When CsRbNiH6 (P3m1, #156) is calculated with r2SCAN+SOC, the valence spin splitting is 7 meV and the conduction spin splitting is 0.00 meV.
We ran r2SCAN+SOC on vacancy-ordered double perovskite Cs2HfBr6 and found that its valence spin splitting is 0.00 meV, its valence spin splitting coefficient α is 0.00 eV Å, its conduction spin splitting is 0.00 meV and its conduction spin splitting coefficient α is 0.00 eV Å.
We ran r2SCAN+SOC on ZrTeS2 (P21/m) and found that its valence spin splitting is 0.00 meV, its valence spin splitting coefficient α is 0.00 eV Å, its conduction spin splitting is 0.00 meV and its conduction spin splitting coefficient α is 0.00 eV Å.
We ran r2SCAN+SOC on CdAl4As4Se (R3m, #160) and found that its valence spin splitting is 0.00 meV and its conduction spin splitting is 0.00 meV.